Computed values

We ran r2SCAN+rVV10 on RhSF (P3m1) (at 600 K) and found that its upper cut-off frequency enclosing 50% of the integrated spectral thermal conductivity κ(ω) for 100 nm grains is 106 1/cm and its upper cut-off frequency enclosing 90% of the integrated spectral thermal conductivity κ(ω) for 100 nm grains is 173 1/cm. When gaspéite (nickel(II) carbonate) (600 K) is calculated with r2SCAN+U, the upper cut-off frequency enclosing 50% of the integrated spectral thermal conductivity κ(ω) for 100 nm grains is 135 1/cm and the upper cut-off frequency enclosing 90% of the integrated spectral thermal conductivity κ(ω) for 100 nm grains is 270 1/cm. We ran r²SCAN on KGdW2O8 (C2/c) (at 300 K) and found that its upper cut-off frequency enclosing 50% of the integrated spectral thermal conductivity κ(ω) for 100 nm grains is 62 1/cm and its upper cut-off frequency enclosing 90% of the integrated spectral thermal conductivity κ(ω) for 100 nm grains is 525 1/cm. We ran r2SCAN+rVV10 on TlHoTe$_{2}$ (R$\bar{3}$m, No. 166) (300 K) and found that its upper cut-off frequency enclosing 50% of the integrated spectral thermal conductivity κ(ω) for 100 nm grains is 33 1/cm and its upper cut-off frequency enclosing 90% of the integrated spectral thermal conductivity κ(ω) for 100 nm grains is 114 1/cm.